Computed values

According to DFT-r2SCAN, Ni<sub>5</sub>Co<sub>4</sub> (space group I4/mmm) (remark: metallic, and in good metals electrons carry most of the heat) has a B/G of 2.41, a speed of sound (longitudinal) of 6.09 km/s, a shear sound velocity of 3.15 km/s, a Debye sound velocity v<sub>D</sub> of 3.52 km/s, a Θ<sub>D</sub> of 478 K and a glass limit of κ<sub>lat</sub> of 1.4 W/(m K).
At the DFT-r2SCAN level, Ni<sub>2</sub>Mn<sub>3</sub>PtFe<sub>2</sub> (space group R3m) (remark: doubtful) shows an E<sub>form</sub> of 0.00 eV atom⁻¹.
At the DFT-r2SCAN level, Ag3Mg2P5O16 (space group P2/c) shows an a-axis hole effective mass of 3.7 m_0.
According to DFT-r2SCAN, WPt6Au (space group P4/mmm) has an imaginary part of the dielectric constant due to interband transitions at 0.5 eV of 71, an imaginary part of the dielectric constant due to interband transitions at 0.75 eV of 68, an imaginary part of the dielectric constant due to interband transitions at 1 eV of 58, an imaginary part of the dielectric constant due to interband transitions at 1.25 eV of 54, an imaginary part of the dielectric constant due to interband transitions at 1.5 eV of 57 and an imaginary part of the dielectric constant due to interband transitions at 2 eV of 45.
At the PET-OMat-S (machine-learned potential) level, Ge<sub>3</sub>N<sub>2</sub> (space group R-3m) shows a lowest zone-center optical phonon frequency (negative if imaginary) of -149.4 1/cm.
According to rVV10, Ni4TeS3 (space group Pm) (+1.5% uniaxial strain along [100]) has an average DOS within approximately ±0.2 eV of the Fermi level of 0.807 states/eV per atom, an elastic strain energy of 1.025 meV per atom and a uniaxial stress (tension positive) of 1.150 GPa.
At the r²SCAN+U level, BaMnAlF7 (space group C2/c) (at 300 K) shows a phonon frequency below which 50% of the heat is carried for a grain size of 100 nm of 43 1/cm and a phonon frequency below which 90% of the heat is carried for a grain size of 100 nm of 371 1/cm.
At the DFT-HSE06 level, Ag<sub>5</sub>CuPt<sub>2</sub> (space group I4/mmm) shows a calculated energy band gap of 0.00 eV.